Q: What does r²SCAN give for yttrium rhodium boride (YRh4B4) [P4_2/nmc]?
A: The sum of the 0 K compliance matrix elements S11 and S12 is 2.18 1/TPa, the S13 at 0 K is -0.79 1/TPa and the S33 at 0 K is 3.01 1/TPa.

Q: What does r²SCAN give for BaPd intermetallic [Cmcm]?
A: The S11 at 0 K is 25.4 1/TPa, the S22 at 0 K is 40.9 1/TPa, the S33 at 0 K is 33.2 1/TPa, the S12 at 0 K is -9.53 1/TPa, the S13 at 0 K is -6.83 1/TPa and the S23 at 0 K is -18.0 1/TPa.

Task: estimate the r²SCAN result for Al7C3N3 [P6_3mc].
Answer: sum of the 0 K compliance matrix elements S11 and S12 2.26 1/TPa, S13 at 0 K -0.36 1/TPa and S33 at 0 K 2.61 1/TPa

Task: estimate the r²SCAN result for 3R-AgRhO2.
Answer: sum of the 0 K compliance matrix elements S11 and S12 4.18 1/TPa, S13 at 0 K -1.52 1/TPa and S33 at 0 K 4.14 1/TPa